TiW3 (Immm) by PBEsol with spin–orbit coupling -> electron-phonon resistivity at 300 K 12.0 μΩ cm
Ru/InAs(100) interface by r²SCAN with HSE06 band edges (remark: this method failed a lab check: a barrier's change between two contacts on one III–V crystal; this method failed a lab check: a barrier's change between two nitrides or other such compounds on Si or Ge) -> Ec − EF at the interface -0.33 eV, EF − Ev at the interface 0.58 eV